Computed values

When Rb2NaIn3Te6 (Fmmm) is calculated with r2SCAN+rVV10, the ΔEf is -0.83 eV per atom.
When La3FeO6 (Cmc21) (NM calculation) is calculated with HSE06, the calculated band gap is 0.00 eV.
When YGeF7 (P21) is calculated with r²SCAN, the energy above the convex hull is 11 meV atom⁻¹, the crystal binding energy relative to isolated atoms is 5.05 eV per atom and the ρ_calc is 4.08 g/cm³.
When hole-type charge carriers in BiSc3(BO3)4 (R32) is calculated with HSE06 + spin-orbit coupling, the thermopower at 300 K for a doping level of 1e+18 cm⁻³ is 680 uV/K, the thermopower at 300 K for a doping level of 1e+19 cm⁻³ is 482 uV/K, the thermopower at 300 K for a doping level of 1e+20 cm⁻³ is 285 uV/K and the thermopower at 300 K for a doping level of 1e+21 cm⁻³ is 105 uV/K.
When carbon incorporated on the phosphorus sublattice in Sr3(BO3)P (P63/mmc) is calculated with r2SCAN with HSE06 band edges, the double donor level (+/2+) above Ev is 0.22 eV, the double donor level (+/2+) below Ec is 2.69 eV, the donor level (0/+) above Ev is 0.96 eV, the donor level (0/+) below Ec is 1.95 eV, the acceptor level (-/0) above Ev is 1.87 eV and the acceptor level (-/0) below Ec is 1.04 eV.
We ran r²SCAN on Ba12Ag6In (Im-3) and found that its crystal binding energy relative to isolated atoms is 2.54 eV per atom and its ρ_calc is 4.95 g/cm³.
We ran HSEsol on ordered In0.5Ga0.5Te (I4/mcm) and found that its magnetic moment per atom is 0.00 Bohr magnetons per atom.
We ran r2SCAN with HSE06 band edges on the tin vacancy in Zn2SnSiP4 (I-4) (remark: further charges may be stable) and found that its emission linewidth at 300 K for electron capture by the +1 charge state is 0.38 eV.
We ran r²SCAN on SrCuTeF (P4/nmm) and found that its magnetic moment per atom is 0.00 Bohr magnetons per atom.
When CsRhNpS3 (P21/m) is calculated with r2SCAN+rVV10, the ΔEf is -1.40 eV per atom.
We ran r2SCAN+rVV10 on BaLu2Te4 (Pnma) (temp. 300 K) and found that its median free path of the heat carriers is 31 nm, its median group velocity of heat-carrying phonons is 1.6 km s⁻¹ and its median lifetime of heat-carrying phonons is 17 ps.
When TiSiO4 (I-4) (under biaxial strain of +1% in the (001) plane) is calculated with PBEsol, the lowest ω_opt(Γ) (< 0 if imaginary) is 39.22 cm⁻¹.
We ran r²SCAN on Rb2PdF4 (P4/mmm) and found that its rms vibrational amplitude of rubidium along a single axis at T = 0 K is 0.054 angstrom, its rms vibrational amplitude of palladium along a single axis at T = 0 K is 0.043 angstrom and its rms vibrational amplitude of fluorine along a single axis at T = 0 K is 0.071 angstrom.
When Al and Mo on each other's sites in AlMo4S8 (F-43m) (charge: 0) is calculated with r²SCAN, the site-exchange energy for two neighboring atoms is 2.88 eV.
We ran r²SCAN on Cs2SrZnBr6 (Fm-3m) and found that its ΔEf is -1.96 eV per atom.
We ran r²SCAN on PtIrO4 (P2/m) and found that its largest sphere-integrated spin magnetisation is 0.36 Bohr magnetons.